Simulation summary

| formula | symmetry | system | theory | remark | result |
|---|---|---|---|---|---|
| C3 Mo4 Si1 | Pmm2 | - | PBEsol+DMFT | - | max. long-lived d moment (PM state) 0.012 μ_B; maximum short-time (τ = 0) d-shell moment 1.720 μ_B; quasiparticle mass enhancement 1.072 |
| tetragonal rutile vanadium(IV) oxide | - | at 5 GPa | PBEsol+DMFT | - | max. long-lived d moment (PM state) 0.614 μ_B; maximum short-time (τ = 0) d-shell moment 1.571 μ_B; quasiparticle mass enhancement 1.958 |
| Fe6 Mn1 | C2/m | - | PBEsol+DMFT | not the ground state | max. long-lived d moment (PM state) 0.630 μ_B; maximum short-time (τ = 0) d-shell moment 2.136 μ_B; quasiparticle mass enhancement 1.872 |
| Cu1 Ru7 | Fm$\bar{3}$m | - | PBEsol+DMFT | - | max. long-lived d moment (PM state) 0.263 μ_B; maximum short-time (τ = 0) d-shell moment 1.607 μ_B; quasiparticle mass enhancement 1.329 |
| FeAg3C6N6 | P-31m | - | PBEsol+DMFT | - | max. long-lived d moment (PM state) 0.875 μ_B; maximum short-time (τ = 0) d-shell moment 1.638 μ_B |
| Co3 Fe5 | Pmm2 | - | PBEsol+DMFT | - | max. long-lived d moment (PM state) 1.767 μ_B; maximum short-time (τ = 0) d-shell moment 2.387 μ_B; quasiparticle mass enhancement 3.177 |
| As1 Co1 Ni1 | P$\bar{6}$2m | - | PBEsol+DMFT | - | max. long-lived d moment (PM state) 0.284 μ_B; maximum short-time (τ = 0) d-shell moment 1.432 μ_B; quasiparticle mass enhancement 1.554 |
| Co7 Cu1 Ni2 | P3m1 | - | PBEsol+DMFT | - | max. long-lived d moment (PM state) 0.753 μ_B; maximum short-time (τ = 0) d-shell moment 1.605 μ_B; quasiparticle mass enhancement 2.099 |
| Rh1 Ta1 | P4/nmm | - | PBEsol+DMFT | - | max. long-lived d moment (PM state) 0.066 μ_B; maximum short-time (τ = 0) d-shell moment 1.244 μ_B; quasiparticle mass enhancement 1.071 |
| PdNi2Zn | P4/mmm | - | PBEsol+DMFT | - | max. long-lived d moment (PM state) 0.433 μ_B; maximum short-time (τ = 0) d-shell moment 1.002 μ_B; quasiparticle mass enhancement 2.823 |
| Fe2 N1 Ni1 Zn1 | P4/mmm | - | PBEsol+DMFT | - | max. long-lived d moment (PM state) 1.455 μ_B; maximum short-time (τ = 0) d-shell moment 2.151 μ_B; quasiparticle mass enhancement 3.379 |
| Ca1 Mn2 P2 | I4/mmm | -1% biaxial strain in the (001) plane | PBEsol+DMFT | - | max. long-lived d moment (PM state) 1.048 μ_B; maximum short-time (τ = 0) d-shell moment 2.128 μ_B; quasiparticle mass enhancement 2.459 |
| CoNiP | P4/nmm | -3% biaxial strain in the (100) plane | PBEsol+DMFT | - | max. long-lived d moment (PM state) 0.084 μ_B; maximum short-time (τ = 0) d-shell moment 1.372 μ_B; quasiparticle mass enhancement 1.294 |
| ferric telluride | R$\bar{3}$ | - | PBEsol+DMFT | - | max. long-lived d moment (PM state) 1.284 μ_B; maximum short-time (τ = 0) d-shell moment 2.063 μ_B; quasiparticle mass enhancement 2.017 |
| Cu2 Mn1 S4 Si1 | I$\bar{4}$2m | - | PBEsol+DMFT | - | max. long-lived d moment (PM state) 4.770 μ_B; maximum short-time (τ = 0) d-shell moment 4.795 μ_B |
| HfZrVTe6 | R3 | - | PBEsol+DMFT | - | max. long-lived d moment (PM state) 1.826 μ_B; maximum short-time (τ = 0) d-shell moment 2.441 μ_B; quasiparticle mass enhancement 2.665 |
| Cu1 Rh1 Si2 Zr1 | I$\bar{4}$m2 | silver-for-copper substitution (Ag$_\text{Cu}$), 1 in 5 | PBEsol+DMFT | - | max. long-lived d moment (PM state) 0.061 μ_B; maximum short-time (τ = 0) d-shell moment 1.131 μ_B |
| Co4 Ir2 Mo1 W1 | Amm2 | 1 + 1 superlattice | PBEsol+DMFT | - | max. long-lived d moment (PM state) 0.374 μ_B; maximum short-time (τ = 0) d-shell moment 1.771 μ_B; quasiparticle mass enhancement 1.525 |
| Mn2 Pd5 Si1 | Pbam | - | PBEsol+DMFT | not the ground state | max. long-lived d moment (PM state) 4.108 μ_B; maximum short-time (τ = 0) d-shell moment 4.178 μ_B |
| MnFe3PtNi3 | Cm | +3.6% shear strain between [010] and [001] | PBEsol+DMFT | not the ground state | max. long-lived d moment (PM state) 3.095 μ_B; maximum short-time (τ = 0) d-shell moment 3.376 μ_B |
| MnNb2S4Se2 | P3m1 | - | PBEsol+DMFT | not the ground state | max. long-lived d moment (PM state) 2.867 μ_B; maximum short-time (τ = 0) d-shell moment 3.178 μ_B |
| MoCd12 | Im-3 | - | PBEsol+DMFT | - | max. long-lived d moment (PM state) 0.488 μ_B; maximum short-time (τ = 0) d-shell moment 1.927 μ_B; quasiparticle mass enhancement 1.169 |
| Al1 C2 Nb4 Si1 | P$\bar{6}$m2 | - | PBEsol+DMFT | - | max. long-lived d moment (PM state) 0.063 μ_B; maximum short-time (τ = 0) d-shell moment 1.695 μ_B; quasiparticle mass enhancement 1.066 |
| Al3RhCo4Ir4 | P2/m | - | PBEsol+DMFT | - | max. long-lived d moment (PM state) 1.392 μ_B; maximum short-time (τ = 0) d-shell moment 1.820 μ_B; quasiparticle mass enhancement 2.909 |
| Ti2CN | P3m1 | Hf substituting for Ti (site 6 of 6), 1 in 24 | PBEsol+DMFT | - | max. long-lived d moment (PM state) 0.133 μ_B; maximum short-time (τ = 0) d-shell moment 1.502 μ_B |
| Cr1 Ru1 Ta1 Zr1 | P4mm | - | PBEsol+DMFT | - | max. long-lived d moment (PM state) 0.541 μ_B; maximum short-time (τ = 0) d-shell moment 2.001 μ_B; quasiparticle mass enhancement 1.370 |
| L12 PtNi3 | Pm-3m | - | PBEsol+DMFT | - | max. long-lived d moment (PM state) 0.303 μ_B; maximum short-time (τ = 0) d-shell moment 1.054 μ_B |
| Al6 Ga2 Mn1 | P$\bar{6}$2m | P-62m order with 0% unlike pairs | PBEsol+DMFT | - | max. long-lived d moment (PM state) 0.253 μ_B; maximum short-time (τ = 0) d-shell moment 1.851 μ_B; quasiparticle mass enhancement 1.135 |
| Fe1 Ni5 | Cmmm | - | PBEsol+DMFT | - | max. long-lived d moment (PM state) 2.490 μ_B; maximum short-time (τ = 0) d-shell moment 2.727 μ_B |
| Hf1 S4 Se2 Ti2 | P$\bar{3}$m1 | - | PBEsol+DMFT | - | max. long-lived d moment (PM state) 0.077 μ_B; maximum short-time (τ = 0) d-shell moment 1.448 μ_B |
| iron(III) vanadate | C2/m | - | PBEsol+DMFT | not the ground state | max. long-lived d moment (PM state) 4.631 μ_B; maximum short-time (τ = 0) d-shell moment 4.667 μ_B |
| HfNb2AlC2 | P63/mmc | - | PBEsol+DMFT | - | max. long-lived d moment (PM state) 0.024 μ_B; maximum short-time (τ = 0) d-shell moment 1.687 μ_B; quasiparticle mass enhancement 1.064 |